Simulation summary

Ge5Te4I [R-3m] by r²SCAN+rVV10 => volume of the unit cell (hexagonal axes) 808.8 Å³, number of formula units Z 3, volume per atom 26.96 Å³
trigonal PtWSe$_4$ (platinum tungsten selenide) [P312] by r²SCAN+rVV10 => volume of the unit cell (Z = 12) 1531 Å³
Zr2CO [Pmma] by BEEF-vdW => volume of the unit cell 101.8 Å³, number of formula units Z 2
cubic LaN$_2$ (lanthanum nitride) [Fm$\bar{3}$m] by GGA-PBEsol => volume of the unit cell 190.2 Å³, number of atoms in the cell 12
trigonal Hf$_2$Si$_3$C$_5$ [P3m1] by GGA-PBEsol => volume of the unit cell (Z = 1) 125.1 Å³
cubic LiTi$_2$Te$_4$ (lithium titanium telluride) [Fd$\bar{3}$m] by GGA-PBE => volume of the unit cell (Z = 8) 1552 Å³
orthorhombic B$_4$N$_2$PAs [Pmm2] by GGA-PBEsol => volume of the unit cell (Z = 1) 72.00 Å³
HfTiN [Cmmm] by GGA-PBEsol => volume of the unit cell 162.5 Å³, number of atoms in the cell 12, volume per atom 13.54 Å³
Hf3ZrO8 [P-4m2] by r²SCAN => volume of the unit cell 132.3 Å³, number of formula units Z 1
monoclinic La$_5$O$_4$(TeO$_3$)$_2$Br$_3$ [C2/m] by r²SCAN => volume of the unit cell 791.6 Å³, number of atoms in the cell 40, volume per atom 19.79 Å³
L12 NbRu3 [Pm-3m] by SCAN+rVV10 => volume of the unit cell (4 atoms) 57.22 Å³
hexagonal Mg$_3$S$_2$Te [P6$_3$mc] by GGA-PBEsol => volume of the unit cell (12 atoms) 308.7 Å³
TaNiCuAl [F-43m] by SCAN => volume of the unit cell 211.1 Å³, number of atoms in the cell 16
monoclinic Pb$_5$SnS$_6$ (lead tin sulfide) [C2/m] by CHGNet 0.3.0 (machine-learned potential) => volume of the unit cell 644.9 Å³, number of formula units Z 2
HgTe [F-43m] by PET-OMat-S+D3(BJ) (machine-learned potential) => volume of the unit cell 281.4 Å³, number of formula units Z 4, volume per atom 35.18 Å³
trigonal Li$_3$LaCSe [P3m1] by GGA-PBE => volume of the unit cell (Z = 1) 95.86 Å³
hexagonal BaReH$_9$ (barium nonahydridorhenate) [P6$_3$/mmc] by GGA-PBEsol => volume of the unit cell (Z = 2) 217.4 Å³
rhombohedral TaNbCSi [R3m] by LDA => volume of the unit cell (hexagonal axes) 163.8 Å³, number of formula units Z 3, volume per atom 13.65 Å³
triclinic AgInP$_2$SeS$_5$ [P1] by PET-MAD-S 1.6+D3(BJ) (machine-learned potential) => volume of the unit cell 219.9 Å³, number of formula units Z 1
Sr2FeTaO6 [P4/mmm] by PET-OMat-S (machine-learned potential) => volume of the unit cell (Z = 1) 130.4 Å³, volume per atom 13.04 Å³
monoclinic InAl$_3$Sb$_4$ (indium aluminum antimonide) [Cm] by GAM => volume of the unit cell 521.0 Å³, number of atoms in the cell 16
cubic MnS (manganese sulfide) [Fm$\bar{3}$m] by r²SCAN (remark: not the ground state) => volume of the unit cell (8 atoms) 142.2 Å³
trigonal LaAg$_2$InO$_4$ (lanthanum silver indium oxide) [P$\bar{3}$m1] by GGA-PBEsol => volume of the unit cell (Z = 1) 135.7 Å³
B1 yttrium nitride by PET-MAD-S 1.6 (machine-learned potential) => volume of the unit cell (8 atoms) 118.2 Å³
orthorhombic intermetallic Ta$_2$Mo [Fmmm] by PET-MAD-S 1.6 (machine-learned potential) => volume of the unit cell 206.6 Å³, number of atoms in the cell 12
NpS [Fm-3m] by GGA-PBEsol => volume of the unit cell 157.1 Å³, number of atoms in the cell 8, volume per atom 19.63 Å³
AlPOSe3 [P1] by mBEEF => volume of the unit cell (6 atoms) 150.6 Å³
tetragonal intermetallic ScTiNi$_4$Al$_2$ [P4/mmm] by r²SCAN => volume of the unit cell (8 atoms) 104.2 Å³
monoclinic BiAsTe$_3$ [C2/m] by PET-OMAD-S+D3(BJ) (machine-learned potential) => volume of the unit cell 576.9 Å³, number of atoms in the cell 20
tetragonal YFeB (yttrium iron boride) [P4/nmm] by r²SCAN (remark: doubtful: it relaxed to a cell whose proportions differ from the given one's by over 8%) => volume of the unit cell 95.41 Å³, number of formula units Z 2
LaScSb [P4/nmm] by r²SCAN+rVV10 => volume of the unit cell 170.4 Å³, number of atoms in the cell 6
orthorhombic Sr$_3$HfSn$_2$O$_9$ (strontium hafnium tin oxide) [Cmmm] by r²SCAN => volume of the unit cell (30 atoms) 407.4 Å³